DFT results

RhCoFe in I4mm by r2SCAN => magnetisation 1.85 T, spin polarisation at Fermi level -56 %
half-Heusler IrTiSb by r2SCAN => isochoric specific heat at 298 K 0.193 J/(g K)
Ge0.35Te0.52S0.13 glass by r2SCAN with HSE06's shift (remark: a learned potential made the glass) => refractive index at 1550 nm 3.904
HfCaN2 in I41/amd by PBEsol => volume 12.6 Å³ per atom
Hg3Te2Br2 in I213, holes by r2SCAN with spin–orbit coupling => highest power factor over relaxation time (300 K) 27 ×10¹⁰ W/(m K² s), highest power factor over relaxation time (600 K) 41 ×10¹⁰ W/(m K² s), highest power factor over relaxation time (900 K) 45 ×10¹⁰ W/(m K² s)
ZnNi2FeC in P4/mmm by r2SCAN => states at the Fermi level 0.35 per eV per atom
Ba2Ag(PO4)2 in C2/m by r2SCAN => elastic constant (C46) 5.4 GPa
PbFCl-type LaOCl by r2SCAN shifted to the HSE06 gap => onset of direct absorption at 1 per μm 6.46 eV, computed onset above band gap 0.76 eV, onset of direct absorption at 10 per μm 6.73 eV, direct absorption at 589 nm 0.00 per μm, efficiency of an ideal solar cell 0.5 μm thick by direct absorption 0.0 %
K3GdB6H24 in P21/c by r2SCAN and HSE06 => static permittivity 7.0
SnAg14Ge in Amm2 by r2SCAN => plasma frequency 6.13 eV, rms Fermi velocity 9.59 ×10⁵ m/s, resistivity times mean free path 13.6 ×10⁻¹⁶ Ω m², lowest plasma frequency 5.69 eV, highest plasma frequency 6.48 eV, resistivity times mean free path along best axis 12.6 ×10⁻¹⁶ Ω m²
MgZn3Se4 in P-43m by r2SCAN => vibrational free energy (50 K) 30 meV/atom, vibrational free energy (100 K) 25 meV/atom, vibrational free energy (200 K) 4 meV/atom, vibrational free energy (298 K) -27 meV/atom, vibrational free energy (600 K) -166 meV/atom, vibrational free energy (1000 K) -411 meV/atom
Y5RuPd4 in P4/mmm by r2SCAN => plasma frequency 4.96 eV, rms Fermi velocity 6.52 ×10⁵ m/s, resistivity times mean free path 13.9 ×10⁻¹⁶ Ω m², lowest plasma frequency 4.95 eV, highest plasma frequency 4.97 eV, resistivity times mean free path along best axis 13.5 ×10⁻¹⁶ Ω m²
Zr3Ni4Sb2As2 in I-42m by r2SCAN => hole mass (in the ab plane) 1.1 m_e, hole mass (along c) 1.2 m_e
SnGeSe2 in Pmc21 by r2SCAN+rVV10 => energy above hull 21 meV/atom, cohesive energy 3.57 eV/atom, density 5.73 g/cm³, formation energy with spin-orbit coupling -0.333 eV/atom
Au3Pd in I4/mmm by r2SCAN => states at the Fermi level per eV per atom of its element (Pd 4d) 0.28, states at the Fermi level per eV per atom of its element (Au 5d) 0.10
Si16C16HCl in P3m1 by r2SCAN => net moment 0.00 μB per atom
Au2CuMg8 in Immm by r2SCAN => nearest neighbours (Mg–Au) 2.79 Å, nearest neighbours (Mg–Cu) 2.85 Å
Hg2Zn3S2Te3 in Imm2, +1% uniaxial strain along [100] by PET-MAD-S 1.6 (machine-learned potential) => lowest optical phonon at the zone centre (negative if imaginary) 12.81 cm⁻¹
C12H8Cl2CoN4S2 in P-1, (100) surface, terminated by a half-occupied layer of H over CH (out of C2HS), Cl, a half-occupied layer of C, CS, H, C, N, HN, C, C, Co, C, C, HN, N, C, H, H, CS, Cl, 2 C, Cl, H, C, C2HS, 2 C, N, 2 H and CHN, from the bulk band edges by HSE06 => surface ionization energy 5.77 eV
GaCd2CuSe4 in I-42m, (110) surface, terminated by Cd2Se2 over CuGaSe2, from the bulk band edges by HSE06 => surface ionization energy 5.91 eV
In5Pt3Sr2 in Cmc21 by r2SCAN (remark: metallic, and in good metals electrons carry most of the heat) => bulk over shear modulus 2.90, longitudinal sound speed 3.43 km/s, transverse sound speed 1.67 km/s, mean sound speed 1.87 km/s, Debye temperature 196 K, minimum lattice thermal conductivity 0.46 W/(m K)
Sn2Ag3Ge3P6 in I-43m, free carriers (electrons) by r2SCAN with spin–orbit coupling (remark: The undoped crystal's own electrons and holes change the coefficient by 10 μV/K or more up to 10¹⁸ per cm³ at 300 K, up to 10¹⁹ at 600 K and up to 10²⁰ at 900 K, and the second set's often at heavier doping and lower temperature too. Those values hang on the gap, and on giving electrons and holes the same relaxation time. r2SCAN usually makes a gap too narrow. HSE06 gives these bands a gap of 0.49 eV) => highest power factor over relaxation time (300 K) 10 ×10¹⁰ W/(m K² s), highest power factor over relaxation time (600 K) 27 ×10¹⁰ W/(m K² s), highest power factor over relaxation time (900 K) 43 ×10¹⁰ W/(m K² s)
RuLaAs2 in R-3m by HSE06 (remark: doubtful: it includes the strain energy of another functional's geometry) => energy of formation -0.99 eV per atom
SrMg3Zn2 in C2/m by r2SCAN => permittivity at 633 nm (ε1) -14, permittivity at 633 nm (ε2) 15
Ag2Se2O7 in C2/m by r2SCAN shifted to the HSE06 gap => computed onset above band gap 0.70 eV, onset of direct absorption at 10 per μm 3.25 eV, direct absorption at 589 nm 0.00 per μm, efficiency of an ideal solar cell 0.5 μm thick by direct absorption 7.2 %
Ga3Pt12Ir in P4/mmm by SevenNet-0 (machine-learned potential) => energy of formation -0.31 eV per atom
Cu3Ca2O5 in Cmmm by r2SCAN+rVV10 => energy of formation -1.78 eV per atom
Pt9NiZr2 in P4/mmm by r2SCAN => energy of formation -0.77 eV per atom
SmRh3C in Pm-3m by r2SCAN => electrons per atom (filled shells, Sm 5d) 2.1, band centre from the Fermi level (filled shells, Sm 5d) -3.34 eV, electrons per atom (filled shells, Rh 4d) 8.1, band centre from the Fermi level (filled shells, Rh 4d) -2.94 eV, electrons per atom (filled shells, C 2p) 3.1, band centre from the Fermi level (filled shells, C 2p) -5.87 eV
Ga2Nb2Zr in P4/mbm by r2SCAN => plasma frequency 4.11 eV, rms Fermi velocity 4.33 ×10⁵ m/s, resistivity times mean free path 13.1 ×10⁻¹⁶ Ω m², lowest plasma frequency 3.22 eV, highest plasma frequency 5.48 eV, resistivity times mean free path along best axis 7.60 ×10⁻¹⁶ Ω m²
Ti2MnS6 in C2/m by r2SCAN+rVV10 (remark: has imaginary modes; may be too low, without LO-TO splitting) => highest phonon frequency 393 cm-1
ZnAu5Mg in P4/mmm by r2SCAN => interband ε2 (0.5 eV) 101, interband ε2 (0.75 eV) 51, interband ε2 (1 eV) 30, interband ε2 (1.25 eV) 21, interband ε2 (1.5 eV) 15, interband ε2 (2 eV) 6.0